formula & symmetry & theory & remark & result \\
\hline
magnesium platinum boride Mg2Pt6B & P4/mmm & r2SCAN meta-GGA & - & total spin moment per formula unit 0.00 μB \\
Fe2S3 (iron(III) sulfide) & P21/m & DFT-LDA & - & total spin moment 0.00 μB/formula unit \\
rhodium silicide Rh5Si3 & Pbam & r2SCAN meta-GGA & - & net magnetic moment 0.00 μB per formula unit \\
Bi3SbS6 & Pmc21 & r2SCAN+rVV10 & - & magnetic moment per formula unit 0.00 μB \\
intermetallic Fe7Pd & Cmmm & DFT (PBE) & another spin order may be lower & total magnetic moment per formula unit 17.15 μB \\
V2SiAs & P-6m2 & r2SCAN meta-GGA & - & total spin moment 0.00 μB per formula unit \\
AmB4O7 & Pmn21 & r2SCAN meta-GGA & - & magnetic moment 7.00 μB per formula unit \\
NbO2Br (niobium dioxide bromide) & P4/n & r2SCAN meta-GGA & - & magnetic moment 0.00 μB per formula unit \\
intermetallic Fe2CoPb & F-43m & DFT-LDA & another spin order may be lower & total magnetic moment 6.29 μB per formula unit \\
La15LuSi24O72 & P1 & r2SCAN meta-GGA & - & net moment m per formula unit 0.00 μ_B \\
beta-gallium(III) selenide & Cc & HSEsol & - & magnetic moment 0.00 μB/formula unit \\
MnPd2Pt & P4/mmm & revTPSS & other calculations of this phase find no net moment & magnetic moment 4.42 μB per formula unit \\